Simulation summary

Crystal  Symmetry  Case  Theory  Result
BCrNi₂O₅ ludwigite  -  (201) surface plane  r2SCAN+U  E_vac − E_VBM 5.00 eV
AgInTe₄Zn₂  I-42m  F substitutional on Te  r2SCAN+rVV10 with HSE06 band edges  FWHM at 300 K of the luminescence from hole capture by a centre of charge 0 0.43 eV
Cs6SnO  C2/m  -  r²SCAN  net spin moment 0.00 Bohr magnetons per atom
Al₃Co₂Ru  P3m1  -  DFT-LDA  net spin moment 0.50 Bohr magnetons per atom
BiMgPSr₂  Cmc2₁  n-type conduction  HSE06+SOC  peak thermoelectric power factor per relaxation time at 300 K 3.7 ×10¹⁰ W/(m K² s); peak thermoelectric power factor per relaxation time at 600 K 12 ×10¹⁰ W/(m K² s); peak thermoelectric power factor per relaxation time at 900 K 24 ×10¹⁰ W/(m K² s)
Cu6InSn  P4/nmm  2 + 2 superlattice  GGA-PBEsol  N(E) within ~0.4 eV of EF 0.256 states/eV per atom
Cu₂RuSc₄Zn  R-3m  -  r²SCAN  magnitude of the Cu quadrupole coupling constant 2.91 MHz; highest nuclear quadrupole resonance frequency of copper 1.45 MHz; electric field gradient (EFG) Vzz at zinc nuclei -0.21 ×10²¹ V/m²; Zn quadrupolar asymmetry parameter ηQ 0.00; magnitude of the Zn quadrupole coupling constant 0.605 MHz; highest nuclear quadrupole resonance frequency of zinc 0.182 MHz
CIrRh₂Y  P4/mmm  -  r²SCAN  single-crystal elastic constant C11 301 GPa; single-crystal elastic constant C12 176 GPa; single-crystal elastic constant C13 164 GPa; single-crystal elastic constant C33 416 GPa; single-crystal elastic constant C44 86.1 GPa; single-crystal elastic constant C66 71.1 GPa
Al₉MoTiW  Fmm2  neutral Al vacancy (next to 8 Al, 1 Mo, 1 Ti and 2 W), 36 atoms per supercell  HSE  N(E) within ~0.4 eV of EF 0.182 states/eV per atom
As₂Au  Pnnm  -  HSE  theoretical electronic band gap 0.00 eV
Be₈Os₃Ta  P3m1  -  r²SCAN  density of states at the Fermi level with spin-orbit coupling 0.22 per eV per atom; cohesive energy Ec including the spin-orbit interaction 5.51 eV atom⁻¹
junction between Ge₁₋ₓSnₓ (x = 0.125) and Si₁₋ₓGeₓ (x = 0.4375), strained to Ge₀.₉Sn₀.₁ (001)  -  -  HSE06+SOC  conduction band offset of the second layer with respect to the first layer -0.255 eV; valence band offset of the first layer with respect to the second layer 0.340 eV; theoretical band gap Eg of the first layer 0.280 eV; theoretical band gap Eg of the second layer 0.366 eV
F₆KRb₂Y  P2₁/c  n-type conduction  r2SCAN+SOC  thermopower at 600 K for a doping level of 1e+18 cm⁻³ -504 uV/K; thermopower at 600 K for a doping level of 1e+19 cm⁻³ -308 uV/K; thermopower at 600 K for a doping level of 1e+20 cm⁻³ -132 uV/K
Fe₅TiV₄  P4/mmm  -  r²SCAN  real part of the dielectric constant at a wavelength of 633 nm 3.2; imaginary part of the dielectric function at 633 nm 17
Na3In5F12  Im-3  wavelength: 633, thickness: 10  r2SCAN+rVV10  a* 25; b* component in CIE L*a*b* color space 21; C* 33; fraction of incident solar radiation absorbed by a flat surface 67 %; visible light transmission (VLT) at 10 nm film thickness 88 %; width of the photon-energy interval showing hyperbolic behaviour 0.00 eV
Gd₂MoO₁₂Se₃  P-1  -  r²SCAN  mean Gd on-site force constant 198 N/m; mean Mo on-site force constant 808 N/m; mean Se on-site force constant 523 N/m; mean O on-site force constant 230 N/m